Calculated properties

crystal & space group & experimental value & theory & remark & result \\
\hline
cobalt(II) oxide (CoO) & R-3m & CoO (cubic, Fm-3m): standard entropy 12.66 cal/(mol K) (298 K) & r²SCAN+U & - & S$_{vib}$ at 50 K 1.4 J/(mol K); S$_{vib}$ at 100 K 8.2 J/(mol K); S$_{vib}$ at 200 K 26.2 J/(mol K); S$_{vib}$ at 298 K 41.4 J/(mol K); S$_{vib}$ at 600 K 73.0 J/(mol K); S$_{vib}$ at 1000 K 97.8 J/(mol K) \\
zinc blende cadmium selenide (CdSe) & F-43m & CdSe (hexagonal, P63mc): standard entropy 83.3 J/(mol K) (298 K) & r²SCAN+rVV10, harmonic & - & r2SCAN ratio of the top to the bottom of the first phonon gap (1 if gapless) 1.18; r2SCAN ZPE 23.0 meV atom⁻¹; entropy of lattice vibrations at 298 K at the r2SCAN level 86.2 J/(mol K) \\
Sc3Fe4Si4 & Immm & - & DFT-r2SCAN & - & E_above_hull 21 meV atom⁻¹; crystal binding energy relative to isolated atoms 5.06 eV per atom; D(E$_{F}$) 0.62 per eV per atom; Sommerfeld constant without mass enhancement 16.1 mJ/(mol K²); ρ$_{calc}$ 4.77 g/cc \\
MnTiMoCo & P4mm & - & PBEsol+DMFT & - & γ$_{el}$ 40.12 mJ/(mol K²) \\
BaCuAmS$_{3}$ & Cmcm & - & DFT-r2SCAN & - & E_above_hull 0.0 meV atom⁻¹; crystal binding energy relative to isolated atoms 4.64 eV per atom; D(E$_{F}$) 0.44 per eV per atom; Sommerfeld constant without mass enhancement 6.18 mJ/(mol K²); ρ$_{calc}$ 6.25 g/cc; formation energy with SOC -1.815 eV per atom \\
SrPt$_{2}$Au$_{3}$ & P6/mmm & - & DFT-r2SCAN & - & E_above_hull 65 meV atom⁻¹; crystal binding energy relative to isolated atoms 4.38 eV per atom; D(E$_{F}$) 0.37 per eV per atom; Sommerfeld constant without mass enhancement 5.22 mJ/(mol K²); ρ$_{calc}$ 14.62 g/cc; formation energy with SOC -0.470 eV per atom \\
NbAu$_{8}$ & I4/mmm & - & PBEsol+DMFT & - & γ$_{el}$ 15.057 mJ/(mol K²) \\
CaCu$_{2}$Al$_{2}$ & I4/mmm & - & DFT-r2SCAN & - & E_above_hull 65 meV atom⁻¹; crystal binding energy relative to isolated atoms 3.68 eV per atom; D(E$_{F}$) 0.43 per eV per atom; Sommerfeld constant without mass enhancement 5.10 mJ/(mol K²); ρ$_{calc}$ 4.12 g/cc \\
Ni$_{4}$MgIn$_{5}$Sn$_{2}$ & P-42m & - & PBEsol+DMFT & - & γ$_{el}$ 14.27 mJ/(mol K²) \\
Ti$_{6}$CuGa & P4/mmm & - & DFT-r2SCAN & - & E_above_hull 53 meV atom⁻¹; crystal binding energy relative to isolated atoms 4.52 eV per atom; D(E$_{F}$) 0.89 per eV per atom; Sommerfeld constant without mass enhancement 16.88 mJ/(mol K²); ρ$_{calc}$ 5.49 g/cc \\
CoRuAs & F-43m & - & PBEsol+DMFT & - & γ$_{el}$ 16.248 mJ/(mol K²) \\
Ag$_{9}$ZnIn$_{2}$ & P4/mmm & - & DFT-r2SCAN & - & E_above_hull 17 meV atom⁻¹; crystal binding energy relative to isolated atoms 2.70 eV per atom; D(E$_{F}$) 0.25 per eV per atom; Sommerfeld constant without mass enhancement 7.0 mJ/(mol K²); ρ$_{calc}$ 9.88 g/cc \\
Ba$_{3}$Pt$_{2}$Ag$_{2}$Zn$_{4}$ & P-3m1 & - & DFT-r2SCAN & - & E_above_hull 107 meV atom⁻¹; crystal binding energy relative to isolated atoms 3.05 eV per atom; D(E$_{F}$) 0.33 per eV per atom; Sommerfeld constant without mass enhancement 8.7 mJ/(mol K²); ρ$_{calc}$ 7.40 g/cc; formation energy with SOC -0.390 eV per atom \\
Y$_{4}$Se$_{3}$S & Cmmm & - & DFT-r2SCAN & - & E_above_hull 5 meV atom⁻¹; crystal binding energy relative to isolated atoms 5.46 eV per atom; D(E$_{F}$) 0.37 per eV per atom; Sommerfeld constant without mass enhancement 7.04 mJ/(mol K²); ρ$_{calc}$ 5.57 g/cc \\
LaScSe$_{2}$ & R3m & - & DFT-r2SCAN & - & E_above_hull 59 meV atom⁻¹; crystal binding energy relative to isolated atoms 5.24 eV per atom; D(E$_{F}$) 0.34 per eV per atom; Sommerfeld constant without mass enhancement 3.16 mJ/(mol K²); ρ$_{calc}$ 5.81 g/cc \\
Mn$_{3}$Fe(PO$_{4}$)$_{6}$ & R3 & - & r²SCAN+U & - & E_above_hull 103 meV atom⁻¹; D(E$_{F}$) 0.37 per eV per atom; Sommerfeld constant without mass enhancement 29.9 mJ/(mol K²); ρ$_{calc}$ 3.23 g/cc \\
C7H7CaNO6 & C2/c & - & r²SCAN+rVV10 & - & molar heat capacity at constant volume at 50 K 53 J/(mol K); molar heat capacity at constant volume at 100 K 110 J/(mol K); molar heat capacity at constant volume at 200 K 187 J/(mol K); molar heat capacity at constant volume at 298 K 249 J/(mol K); molar heat capacity at constant volume at 600 K 372 J/(mol K); molar heat capacity at constant volume at 1000 K 447 J/(mol K) \\
CrRh$_{4}$Pt & Pmmm & - & DFT-r2SCAN & - & E_above_hull 72 meV atom⁻¹; crystal binding energy relative to isolated atoms 5.24 eV per atom; D(E$_{F}$) 1.16 per eV per atom; Sommerfeld constant without mass enhancement 16.50 mJ/(mol K²); ρ$_{calc}$ 13.13 g/cc; formation energy with SOC -0.088 eV per atom \\
Zr$_{6}$PTe$_{2}$ & P-62m & - & DFT-r2SCAN & - & E_above_hull 59 meV atom⁻¹; crystal binding energy relative to isolated atoms 5.52 eV per atom; D(E$_{F}$) 1.10 per eV per atom; Sommerfeld constant without mass enhancement 23.31 mJ/(mol K²); ρ$_{calc}$ 7.26 g/cc; formation energy with SOC -0.842 eV per atom \\
Ba$_{3}$Ag$_{2}$In$_{4}$ & C2/m & - & DFT-r2SCAN & - & E_above_hull 41 meV atom⁻¹; crystal binding energy relative to isolated atoms 2.88 eV per atom; D(E$_{F}$) 0.68 per eV per atom; Sommerfeld constant without mass enhancement 14.40 mJ/(mol K²); ρ$_{calc}$ 6.30 g/cc \\
Zr$_{6}$PdN & P-1 & - & DFT-r2SCAN & - & E_above_hull 102 meV atom⁻¹; crystal binding energy relative to isolated atoms 5.99 eV per atom; D(E$_{F}$) 0.86 per eV per atom; Sommerfeld constant without mass enhancement 16.32 mJ/(mol K²); ρ$_{calc}$ 7.04 g/cc \\
SrCaMgAsP & Cmc2$_{1}$ & - & DFT-r2SCAN & - & softest optical mode frequency at q = 0 (negative if unstable) 80.99 cm^-1; directionally averaged linear coefficient of thermal expansion (CTE) at 300 K 13.34 10⁻⁶/K; overall Grueneisen parameter (T = 300 K) 1.201; heat capacity at constant pressure (300 K) 117.80 J/(mol K); S(298.15 K) 160.80 J/(mol K) \\
amorphous Hf$_{22.6}$Ta$_{9.2}$O$_{68.2}$ & - & - & r²SCAN+rVV10 & a learned potential made the glass & phonon contribution to the entropy at 300 K 2.43 k_B per atom; zero-point vibrational energy 69.2 meV atom⁻¹ \\
Ca$_{2}$PtAu & Fm-3m & - & PET-OMAD-S (machine-learned potential) & - & softest optical mode frequency at q = 0 (negative if unstable) 52.82 cm^-1; directionally averaged linear coefficient of thermal expansion (CTE) at 300 K 18.29 10⁻⁶/K; overall Grueneisen parameter (T = 300 K) 1.896; heat capacity at constant pressure (300 K) 99.40 J/(mol K); S(298.15 K) 182.32 J/(mol K) \\
CaBe$_{8}$N$_{6}$ & C2/m & - & a learned potential, harmonic, on a structure that the potential relaxed and DFT didn't & - & edge ratio ν$_{high}$/ν$_{low}$ of the lowest-lying vibrational band gap predicted by an ML potential (1 for a gapless spectrum) 1; zero-point energy from a machine-learned potential 109.4 meV atom⁻¹; MLIP vibrational entropy S$_{vib}$ at 298 K 126 J/(mol K) \\
Y$_{12}$Co$_{5}$Ge & Immm & - & DFT-r2SCAN & - & E_above_hull 24 meV atom⁻¹; crystal binding energy relative to isolated atoms 4.45 eV per atom; D(E$_{F}$) 0.49 per eV per atom; Sommerfeld constant without mass enhancement 20.7 mJ/(mol K²); ρ$_{calc}$ 5.44 g/cc \\
Sr$_{2}$Ca$_{2}$BiSbO & I4mm & - & r²SCAN+rVV10 & - & molar heat capacity at constant volume at 50 K 65.8 J/(mol K); molar heat capacity at constant volume at 100 K 120.4 J/(mol K); molar heat capacity at constant volume at 200 K 155.4 J/(mol K); molar heat capacity at constant volume at 298 K 165.2 J/(mol K); molar heat capacity at constant volume at 600 K 172.2 J/(mol K); molar heat capacity at constant volume at 1000 K 173.6 J/(mol K) \\
YMo2 & Fd-3m & - & DFT-r2SCAN & - & E_above_hull 157 meV atom⁻¹; crystal binding energy relative to isolated atoms 4.97 eV per atom; D(E$_{F}$) 0.99 per eV per atom; Sommerfeld constant without mass enhancement 7.02 mJ/(mol K²); ρ$_{calc}$ 7.87 g/cc \\
VPt$_{7}$ & I4/mmm & - & PBEsol+DMFT & - & γ$_{el}$ 39.104 mJ/(mol K²) \\
Y$_{2}$PdO$_{4}$ & Pbca & - & DFT-r2SCAN & - & S$_{vib}$ at 50 K 9.1 J/(mol K); S$_{vib}$ at 100 K 35.7 J/(mol K); S$_{vib}$ at 200 K 95.2 J/(mol K); S$_{vib}$ at 298 K 145.6 J/(mol K); S$_{vib}$ at 600 K 253.4 J/(mol K); S$_{vib}$ at 1000 K 339.5 J/(mol K) \\
amorphous Ta$_{11.6}$La$_{11.3}$Hf$_{10.3}$O$_{66.7}$ & - & - & r²SCAN+rVV10 & a learned potential made the glass & phonon contribution to the entropy at 300 K 2.66 k_B per atom; zero-point vibrational energy 64.3 meV atom⁻¹ \\
CaIrSn$_{2}$ & Cmcm & - & DFT-r2SCAN & - & molar heat capacity at constant volume at 50 K 38.0 J/(mol K); molar heat capacity at constant volume at 100 K 73.6 J/(mol K); molar heat capacity at constant volume at 200 K 92.0 J/(mol K); molar heat capacity at constant volume at 298 K 96.0 J/(mol K); molar heat capacity at constant volume at 600 K 98.8 J/(mol K); molar heat capacity at constant volume at 1000 K 99.6 J/(mol K) \\